[r²SCAN] HgIn4Se3 (space group Pmn21, orthorhombic): volume of the unit cell (16 atoms) = 527.3 Å³
[r²SCAN+rVV10] Y5SiSe5 (space group C2/m, monoclinic): volume of the unit cell = 571.3 Å³, number of formula units Z = 2
[r²SCAN] orthorhombic Sr2Si: volume of the unit cell = 400.6 Å³, number of atoms in the cell = 12
[HSEsol] chalcopyrite SnMgP2: volume of the unit cell = 391.4 Å³, number of atoms in the cell = 16, volume per atom = 24.46 Å³
[PBEsol] AlNb3Zr2 (space group R-3m, rhombohedral): volume of the unit cell (hexagonal axes, Z = 3) = 342.7 Å³
[r²SCAN] K2Ag2TiTe4 (space group P42/mcm): volume of the unit cell (Z = 2) = 599.7 Å³
[r²SCAN+rVV10] CuNi2Ru (space group R3m, rhombohedral): volume of the unit cell (hexagonal axes, 12 atoms) = 139.3 Å³
[r²SCAN] V3Hf2Si (space group P63/mmc, hexagonal): volume of the unit cell (Z = 2) = 197.0 Å³